r2SCAN run on cubic BaPtSi [No. 198] finished: mass density = 8.04 g cm⁻³, cohesive energy of the solid = 5.21 eV per atom, DOS(E_F) = 0.21 per eV per atom